Computed values

crystal	space group	system	theory	result
Sr₂InNbO₆	#12	-	r2SCAN shifted to the HSE06 gap	refractive index at long wavelengths 2.02; electronic permittivity 4.09; refractive index at 589 nm 2.07; birefringence at long wavelengths 0.020; birefringence at 589 nm 0.021; Abbe number 32
Eu(H₂PO₄)₂·H₂O	#2	-	r2SCAN+rVV10	net magnetic moment 0.39 μB/atom
CoFeAlO₄	#91	at 600 K	r2SCAN+U	median free path (heat carriers) 63 nm; median speed (heat carriers) 4.3 km/s; median lifetime (heat carriers) 10 ps
Ba₂CoNbO₆	#139	at 600 K	r2SCAN+U	cubic forces at classical thermal displacements percent of harmonic 22; four phonon percent of heat carrying phonons scattering 16; tunnelling percent of conductivity 24